Calculated properties

compound & space group & method & remark & result \\
\hline
cubic Hf3N4 & I-43d & MS1 & - & unit-cell volume (Z = 4) 297.4 Å³ \\
LiBS2 & R3m & PBE & - & conventional cell volume (hexagonal axes, 12 atoms) 183.8 Å³; volume per atom 15.31 Å³ \\
B2 PdCu & Pm-3m & PET-OMat-S (machine-learned potential) & - & cell volume V (2 atoms) 27.23 Å³ \\
HfPtS$_{4}$ & P-3m1, #164 & r²SCAN+D3(BJ) & - & cell volume 123.3 Å³; number of atoms in the cell 6 \\
Fe3Co2Pd & Cmmm & EAM (force field) & doubtful: it relaxed to a cell whose proportions differ from the given one's by over 8% & unit cell volume 143.3 Å³; number of atoms in the cell 12 \\
FeCo$_{4}$ & C2/m, #12 & PBEsol & - & unit cell volume 105.6 Å³; number of atoms in the cell 10 \\
In$_{3}$PSb$_{2}$ & P3m1, #156 & PBEsol & - & unit cell volume 188.5 Å³; number of atoms in the cell 6; volume per atom 31.42 Å³ \\
Li$_{3}$Pd$_{4}$Be$_{16}$Si & P-43m, #215 & r2SCAN & - & unit cell volume 227.0 Å³; number of formula units Z 1 \\
FeOCl-type zirconium chloronitride & - & CHGNet 0.3.0+D3(BJ) (machine-learned potential) & - & cell volume V (6 atoms) 118.9 Å³ \\
As₄SOSe₄ & Cm, No. 8 & LDA & - & unit-cell volume 414.4 Å³; number of formula units Z 2 \\
Ce2Mn3CoB12 & Pmm2 & r2SCAN & - & unit cell volume 164.3 Å³; number of atoms in the cell 18 \\
Zr$_{3}$Si$_{3}$TeSe$_{2}$ & P4/nmm, #129 & r²SCAN+rVV10 & - & volume of the unit cell (Z = 2) 356.9 Å³; volume per atom 19.83 Å³ \\
CaOs2Si2 & I4/mmm & r²SCAN+rVV10 & - & conventional cell volume (Z = 2) 168.2 Å³ \\
GeSiO$_{4}$ & F-43m, #216 & r2SCAN & - & volume of the unit cell 455.5 Å³; number of formula units Z 4 \\
Rb$_{2}$MnI$_{6}$ & Fm-3m, #225 & WC & - & conventional cell volume 1305 Å³; number of formula units Z 4; volume per atom 36.24 Å³ \\
KLi$_{2}$LaBr$_{6}$ & R3, #146 & r²SCAN+rVV10 & - & conventional cell volume (hexagonal axes) 882.0 Å³; number of formula units Z 3 \\
La$_{2}$Sc$_{3}$ & R-3m, #166 & r2SCAN & - & conventional cell volume (hexagonal axes, 15 atoms) 433.7 Å³ \\
HfSSe & C2/m, #12 & r²SCAN+D3(BJ) & - & unit cell volume 569.2 Å³; number of formula units Z 8; volume per atom 23.72 Å³ \\
NbMo$_{4}$Pt$_{2}$Ru & P-4m2, #115 & HISS & - & cell volume 122.8 Å³; number of atoms in the cell 8; volume per atom 15.34 Å³ \\
YAlIn2N4 & Pmm2 & PBEsol & - & cell volume V (Z = 1) 96.94 Å³ \\
Au3AsO6 & Cmmm & r2SCAN & - & unit cell volume (Z = 2) 258.8 Å³; volume per atom 12.94 Å³ \\
molybdenum hemicarbide & P-31m, #162 & r2SCAN & - & unit cell volume (Z = 3) 112.0 Å³ \\
YHfB$_{4}$ & Immm, #71 & SevenNet-0 (machine-learned potential) & - & cell volume V 130.6 Å³; number of formula units Z 2; volume per atom 10.88 Å³ \\
YPaC$_{2}$ & R-3m, #166 & r2SCAN & - & volume of the unit cell (hexagonal axes) 200.6 Å³; number of atoms in the cell 12 \\
NiAs-type nickel sulphide & - & PET-OMat-S (machine-learned potential) & - & volume of the unit cell (4 atoms) 53.32 Å³ \\
TiCo2Ge & Fm-3m & PET-OMat-S (machine-learned potential) & - & cell volume V (Z = 4) 199.1 Å³; volume per atom 12.44 Å³ \\
BaSrMg$_{4}$Ag$_{6}$ & P6/mmm, #191 & HSE12s & - & unit cell volume (12 atoms) 290.8 Å³ \\
CsSc$_{3}$Zr$_{2}$N$_{6}$ & P6$_{3}$/mmc, #194 & r2SCAN & - & conventional cell volume 323.0 Å³; number of atoms in the cell 24 \\
ilmenite-type LiTaO3 & R-3 & PBE & - & cell volume V (hexagonal axes) 345.9 Å³; number of atoms in the cell 30 \\
Si$_{2}$P$_{3}$H$_{5}$ & R3, #146 & r2SCAN & - & volume of the conventional unit cell (hexagonal axes, 60 atoms) 1173 Å³ \\
Ga$_{3}$In$_{3}$As$_{2}$Sb$_{4}$ & Cm, #8 & PET-OMAD-S (machine-learned potential) & - & conventional cell volume (Z = 2) 704.7 Å³ \\
aluminium orthoborate & R-3, #148 & r2SCAN & - & unit cell volume (hexagonal axes, 30 atoms) 270.6 Å³ \\